Q: What does DFT (PBEsol) give for BeZn2S3 (R3m)?
A: The unit cell volume (hexagonal axes) is 315.7 Å³ and the number of atoms in the cell is 18.

Q: What does DFT (r2SCAN) give for InGa₃N₄ (Pmn2₁)?
A: The unit cell volume is 197.8 Å³ and the number of formula units Z is 2.

Q: What does hybrid DFT (HSE06) give for AgMnCdAlO₄ (I-4)?
A: The unit cell volume (Z = 2) is 218.8 Å³.

Task: estimate the DFT (r2SCAN) result for TiMo (Cmmm).
Answer: unit cell volume 321.4 Å³, number of formula units Z 10 and volume per atom 16.07 Å³

Task: estimate the SevenNet-0 (machine-learned potential) result for IrGe (P63/mmc).
Answer: unit cell volume (4 atoms) 66.29 Å³

Task: estimate the DFT (r2SCAN) result for SrTl2Bi (P4/mmm).
Answer: unit cell volume 128.2 Å³, number of formula units Z 1 and volume per atom 32.06 Å³

Task: estimate the PET-OMAD-S (machine-learned potential) result for CdZn₅Se₆ (R3).
Answer: unit cell volume (hexagonal axes, 36 atoms) 837.6 Å³

Task: estimate the DFT (PBEsol) result for Rb₂SrSnTe₄ (I-42m).
Answer: unit cell volume (Z = 2) 597.7 Å³

Q: What does OFR2 give for Hf₃Ru₄Al (Pmmm)?
A: The unit cell volume (Z = 1) is 125.8 Å³.

Q: What does r²SCAN+rVV10 give for TlHg3SbTe5 (R-3m)?
A: The unit cell volume (hexagonal axes) is 2071 Å³, the number of formula units Z is 6 and the volume per atom is 34.52 Å³.

Task: estimate the DFT (LDA) result for MgZn3Se2Te2 (Cm).
Answer: unit cell volume 417.7 Å³ and number of atoms in the cell 16

Task: estimate the DFT (r2SCAN) result for Ba₃LuPd₂O₉ (P6₃/mmc).
Answer: unit cell volume (Z = 2) 432.6 Å³